| Compound | Space group | System | Method | Remark | Result |
|---|---|---|---|---|---|
| RhIn2 | - | (10-10)-oriented film, about 13 Å thick, with Ga for the outermost In | v2-sregTM | - | E_vac − E_F 4.48 eV |
| Na2LiMoO3F3 | R3, no. 146 | - | r²SCAN | - | atomic volume 12.1 Å³/atom |
| vertical BiTeI/Bi2Se3 heterostructure of monolayers | - | - | r2SCAN+rVV10 | - | interlayer binding energy 11.7 meV/Å^2; interlayer separation 3.52 Å; interface dipole Δ -0.0497 eV |
| AgPtInO4 | Imma | - | r²SCAN | - | atomic volume 13.5 Å³/atom |
| SrLaGaO4 | I4mm | Mg on Ga's site | r2SCAN with HSE06 band edges | further charges may be stable | (0/1-) thermodynamic transition level above the valence band edge 0.90 eV; (0/1-) thermodynamic transition level below the conduction band edge 3.89 eV |
| Pt(001) on PbWO4(001) (scheelite structure) | - | - | r2SCAN+rVV10 | - | interface spacing 2.04 Å |
| Zr2Si deposited on ZnS (110) | - | - | r²SCAN | - | specific interfacial energy 0.20 J/m² |
| Ba2ZnGa | P21/m, no. 11 | - | r²SCAN | - | magnetisation μ_0M 0.048 T; spin polarization ratio at the Fermi level 22 % |
| B1 InAs | - | +2% biaxial strain in the (001) plane | HISS | - | lowest ω_opt(Γ) (< 0 if imaginary) 65.10 cm^-1 |
| AgGaP2S6 | C2, no. 5 | - | r2SCAN+rVV10 | - | atomic volume 20.6 Å³/atom |
| Cu15B16HSe31S | P1 | - | r2SCANh | - | calculated E_g 2.31 eV |
| YThCo4B4(116) slab | P4/mmm, no. 123 | no spin | r²SCAN | - | E_vac − E_F 3.62 eV |
| BaCa2Zn6 | P6/mmm, no. 191 | - | r²SCAN | - | spectral position of the reflectivity minimum 390 nm; minimum reflectance of the dip 31 % |
| Rh2ZrIn | I4/mmm, no. 139 | - | r²SCAN | - | spectral position of the reflectivity minimum 500 nm; minimum reflectance of the dip 45 % |
| Mo2O4(P2O7) | Pnma, no. 62 | - | r²SCAN | - | effective hole mass parallel to b 2.6 mₑ; hole mass parallel to the c-axis 14 mₑ; hole effective mass along [100] 15 mₑ |
| La2Ir2Ga3 | C2/m | - | r²SCAN | - | elastic constant C44 66.3 GPa; elastic constant C55 48.0 GPa; elastic constant C66 19.6 GPa; elastic constant C15 4.3 GPa; elastic constant C25 -5.8 GPa; elastic constant C35 21.4 GPa |
| SrMgSnO4 | Pmc21 | - | r²SCAN | - | Fröhlich electron–LO-phonon coupling constant α for the conduction band 1.54; E_b of the large electron polaron 109.4 meV; Fröhlich polaron mass for electrons 0.469 mₑ; ⟨ħω_LO⟩ 70 meV; clamped-ion dielectric constant ε_∞ for polaron modeling 3.70; static dielectric constant ε_0 in the Fröhlich polaron model 11.5 |
| Pd8Au2Ge | C2/m | - | r²SCAN | - | elastic constant C46 -14.2 GPa |
| Tl3CuO2 | P41212, no. 92 | - | r2SCAN+U | - | atomic volume 23.2 Å³/atom |
| Mg2SnVO6 | P1 | - | r2SCAN+U | - | calculated minimum direct band gap 1.29 eV; calculated fundamental gap including spin–orbit effects 1.15 eV |
| glassy Fe73Ta12B15 (at.%) | - | - | r²SCAN | a learned potential made the glass | specific mass 9.19 g/cm3 |
| Pt2VO6 | C2/m, no. 12 | temperature: 300 | Boltzmann equation in the hybrid HSE06 | without scattering by spins | average lattice thermal conductivity at 300 K from the Boltzmann transport equation (HSE06) 38.06 W/(m K) |
| ErRh4B4 | I41/acd, no. 142 | - | r²SCAN | - | shortest B–B bond length 1.75 Å; closest Rh–B contact distance 2.16 Å; closest Er–Rh contact distance 2.89 Å |
| FePd6In | P4/mmm, no. 123 | - | r²SCAN | - | unscreened free-electron (Drude) plasma energy 4.72 eV; minimum Drude plasma frequency over polarization directions 4.53 eV; −ε_1/ε_2 at 633 nm 0.39; total solar absorptance of an opaque surface 33 %; visible light transmittance of a 10 nm film 18 %; width of the hyperbolic region 0.00 eV |